With DFT (r2SCAN), we obtain for Mg3Rh4Ge in P4/mmm, no. 123 a shear modulus of 82.9 GPa, a Young's modulus of 210 GPa, a Poisson ratio of 0.27, a density of 8.12 g/cm³, a hydrostatic bulk modulus of 152 GPa and a universal anisotropy index of 0.02.

Calculations on Tl4BaTe3 in I4/mcm, no. 140 with r2SCAN+rVV10 yield a shear modulus of 12 GPa and a Young's modulus of 32 GPa.

Calculations on CaNi4Ir2 in I4/mmm, no. 139 with DFT (r2SCAN) yield a shear modulus of 83.8 GPa, a Young's modulus of 218 GPa, a Poisson ratio of 0.30, a density of 11.4 g/cm³, a hydrostatic bulk modulus of 183 GPa and a universal anisotropy index of 0.32.

With DFT (r2SCAN), we obtain for Sr3In9Ga2 in Immm a shear modulus of 16.4 GPa, a Young's modulus of 43.5 GPa, a Poisson ratio of 0.33, a density of 6.28 g/cm³, a hydrostatic bulk modulus of 41.5 GPa and a universal anisotropy index of 0.18.

With DFT (r2SCAN), we obtain for cubic silver orthomolybdate a shear modulus of 11 GPa and a Young's modulus of 32 GPa.

With r2SCAN+U, we obtain for CuMgF4 in C2/m a shear modulus of 40.4 GPa and a Young's modulus of 107 GPa.

With DFT (r2SCAN), we obtain for Si2BAs in I-42d, no. 122 a shear modulus of 96 GPa and a Young's modulus of 224 GPa.

With r2SCAN+U+rVV10, we obtain for C2H9CoNO7P2 in P-1, no. 2 a shear modulus of 23.2 GPa, a Young's modulus of 58.6 GPa, a Poisson ratio of 0.27, a density of 2.42 g/cm³, a hydrostatic bulk modulus of 37.0 GPa and a universal anisotropy index of 2.1.

With DFT (r2SCAN), we obtain for Cu5Au6 in Immm, no. 71 a shear modulus of 22.5 GPa, a Young's modulus of 64.2 GPa, a Poisson ratio of 0.42, a density of 14.8 g/cm³, a hydrostatic bulk modulus of 141 GPa and a universal anisotropy index of 8.4.

With DFT (r2SCAN), we obtain for MgZrInGa in Pmmm a shear modulus of 58.2 GPa, a Young's modulus of 142 GPa, a Poisson ratio of 0.22, a density of 6.33 g/cm³, a hydrostatic bulk modulus of 85.3 GPa and a universal anisotropy index of 0.04.

Calculations on HoRuGe in Pnma with DFT (r2SCAN) yield a shear modulus of 52.4 GPa, a Young's modulus of 139 GPa, a Poisson ratio of 0.33, a density of 10.2 g/cm³, a hydrostatic bulk modulus of 136 GPa and a universal anisotropy index of 0.34.

Calculations on MnFe2CoPt4 in P4/mmm, no. 123 with DFT (r2SCAN) yield a shear modulus of 95 GPa and a Young's modulus of 248 GPa.

With DFT (r2SCAN), we obtain for ZrMnGa5 in P4/mmm, no. 123 a shear modulus of 52.2 GPa, a Young's modulus of 133 GPa, a Poisson ratio of 0.27, a density of 7.06 g/cm³, a hydrostatic bulk modulus of 95.7 GPa and a universal anisotropy index of 0.51.

Calculations on Sc2Ni3Ru in P63/mmc, no. 194 with DFT (r2SCAN) yield a shear modulus of 57 GPa.

With r2SCAN+U, we obtain for BaMn6O12 in C2/m, no. 12 a shear modulus of 47.6 GPa, a Young's modulus of 129 GPa, a Poisson ratio of 0.35, a density of 5.17 g/cm³, a hydrostatic bulk modulus of 131 GPa and a universal anisotropy index of 4.1.

With DFT (r2SCAN), we obtain for MnCuZn2 in Fm-3m, no. 225 a shear modulus of 37.3 GPa, a Young's modulus of 101 GPa, a Poisson ratio of 0.35, a density of 7.81 g/cm³, a hydrostatic bulk modulus of 114 GPa and a universal anisotropy index of 15.